Calculated properties

## Ga₂Cu₅Cr [P4/mmm, tetragonal]
DFT (r2SCAN) results
V_zz at the Cr nucleus: 1.26 ×10²¹ V/m²
asymmetry parameter of the electric field gradient at Cr: 0.72
abs(C_Q) for Cr: 4.58 MHz
highest zero-field quadrupole resonance frequency of the Cr nuclei: 2.48 MHz

## AgCaSi [Imm2, orthorhombic]
DFT (r2SCAN) results
V_zz at the Ag nucleus: 17.8 ×10²¹ V/m²
asymmetry parameter of the electric field gradient at Ag: 0.12
V_zz at the Si nucleus: 3.00 ×10²¹ V/m²
asymmetry parameter of the electric field gradient at Si: 0.03